Computed values

Compound, Symmetry, Method, Result
NbReO6 (niobium rhenium oxide), "I4mm, no. 107", vdW-DF-cx, energy gain from the polar distortion 18.0 meV per atom; barrier height ΔE for switching the polarization from +P to −P 18.0 meV per atom
HoBiCd2O6, R3, r2SCAN, energy gain from the polar distortion 20.4 meV per atom; barrier height ΔE for switching the polarization from +P to −P 23.3 meV per atom
ZrRb2Te2Se, "Cmc21, no. 36", r2SCAN, energy gain from the polar distortion 9.1 meV per atom; barrier height ΔE for switching the polarization from +P to −P 9.1 meV per atom
KCuF4 (potassium copper fluoride), "Cmc21, no. 36", "r2SCAN+rVV10, an upper bound", energy gain from the polar distortion 2.2 meV per atom; barrier height ΔE for switching the polarization from +P to −P 2.2 meV per atom
LaCsGeTe4, "P21, no. 4", r2SCAN, energy gain from the polar distortion 13.8 meV per atom
PbAlF5 (lead aluminum fluoride), "P21/m, no. 11", "r2SCAN, an upper bound", energy gain from the polar distortion 0.0 meV per atom; barrier height ΔE for switching the polarization from +P to −P 0.0 meV per atom
NbI3Cl2, Imm2, "r2SCAN+rVV10, an upper bound", energy gain from the polar distortion 79.0 meV per atom; barrier height ΔE for switching the polarization from +P to −P 79.0 meV per atom
AlSnF5, P21, "r2SCAN, an upper bound", energy gain from the polar distortion -3.2 meV per atom